Simulation summary

SnMn2S4 (#65) by r²SCAN → square root of the a-axis mean-square displacement of S at 298 K 0.092 Å, u_rms(S) along b at 298 K 0.089 Å, rms vibrational amplitude of sulfur in the c direction at 298 K 0.089 Å
In2Rb2As2O (#12) by r2SCAN+rVV10 → square root of the a-axis mean-square displacement of Rb at 298 K 0.128 Å, u_rms(Rb) along b at 298 K 0.141 Å, rms vibrational amplitude of rubidium in the c direction at 298 K 0.135 Å, square root of the a-axis mean-square displacement of In at 298 K 0.088 Å, u_rms(In) along b at 298 K 0.100 Å, rms vibrational amplitude of indium in the c direction at 298 K 0.114 Å
orthorhombic aluminium magnesium boride by r²SCAN → square root of the a-axis mean-square displacement of B at 298 K 0.057 Å, u_rms(B) along b at 298 K 0.059 Å, rms vibrational amplitude of boron in the c direction at 298 K 0.058 Å
Y2SiO4S (#57) by r²SCAN → square root of the a-axis mean-square displacement of Y at 298 K 0.069 Å, u_rms(Y) along b at 298 K 0.065 Å, rms vibrational amplitude of yttrium in the c direction at 298 K 0.074 Å, square root of the a-axis mean-square displacement of Si at 298 K 0.058 Å, u_rms(Si) along b at 298 K 0.061 Å, rms vibrational amplitude of silicon in the c direction at 298 K 0.060 Å
In2AgSbTe2 (#36) by r2SCAN+rVV10 → square root of the a-axis mean-square displacement of Sb at 298 K 0.143 Å, u_rms(Sb) along b at 298 K 0.136 Å, rms vibrational amplitude of antimony in the c direction at 298 K 0.147 Å, square root of the a-axis mean-square displacement of Te at 298 K 0.142 Å, u_rms(Te) along b at 298 K 0.134 Å, rms vibrational amplitude of tellurium in the c direction at 298 K 0.132 Å
In5AuTe8 (#5) by r2SCAN+rVV10 → square root of the a-axis mean-square displacement of Te at 298 K 0.132 Å, u_rms(Te) along b at 298 K 0.133 Å, rms vibrational amplitude of tellurium in the c direction at 298 K 0.130 Å
ZnNa2Br4 (#62) by r2SCAN+rVV10 → square root of the a-axis mean-square displacement of Na at 298 K 0.194 Å, u_rms(Na) along b at 298 K 0.188 Å, rms vibrational amplitude of sodium in the c direction at 298 K 0.179 Å, square root of the a-axis mean-square displacement of Zn at 298 K 0.172 Å, u_rms(Zn) along b at 298 K 0.174 Å, rms vibrational amplitude of zinc in the c direction at 298 K 0.138 Å